First-principles data

SrAg2TiF8 [P2/m] by r2SCAN -> phonon cutoff frequency 663 cm-1, frequency of the highest longitudinal optical (LO) mode at the Γ point 663 cm-1, DOS-weighted average phonon frequency ωav 231 cm-1, Debye temp. (from avg. phonon frequency) 443 K, largest phonon band gap 93 cm-1, phonon zero-point energy EZP 43.0 meV per atom
NbP2 [Immm] by PBEsol -> volume 15.8 Å³/atom
Na3MoCl6 [P-31c], substitutional chromium on the molybdenum site (CrMo), 1 out of 4 by r2SCAN -> substitutional energy -1.19 eV
Y3NiIr [C2/m] by r2SCAN -> imaginary part of the interband dielectric function at 3 eV 12, imaginary part of the interband dielectric function at 5 eV 6.9
ordered Rb1.5Li0.5NpS3 [C2/m] by HSE06 -> theoretical smallest direct gap 2.53 eV
BaZrGeO5 [C2/c], substitutional bismuth on the germanium site (BiGe), 1 out of 4 by r²SCANh -> theoretical largest Eg near the Fermi energy 2.489 eV, theoretical HOMO-LUMO gap 1.289 eV, total spin moment per cell 1 μ_B, largest local spin magnetic moment μ_spin 0.242 μ_B
V3MnC2 [Pc] by r2SCAN -> incompressibility 208 GPa
PdGe13Si17P [P1] by r2SCAN -> electronic density of states at the Fermi level N(EF) 0.14 per eV per atom